Simulation summary

Crystal; Space group; Method; Result
NbW2; I4/mmm; r2SCAN; "N(E) within ~0.2 eV of E_F 0.376 states/eV per atom; avg. Fermi velocity v_F 8.419 10⁵ m/s; free-carrier plasma energy averaged over all directions 6.920 eV; ħω_p,ab 7.136 eV; intraband plasma energy for polarisation parallel to the c axis 6.464 eV; orientationally averaged ρλ figure of merit 9.721 10⁻¹⁶ Ω m²"
tetragonal Ga2BAs2Sb; I-4m2; PBEsol; "N(E) within ~0.2 eV of E_F 0.058 states/eV per atom; arithmetic mean of the Voigt and Reuss shear moduli 42.33 GPa; Hill-averaged Young's modulus 107.0 GPa; c11 130.7 GPa; c12 41.07 GPa; c13 52.42 GPa"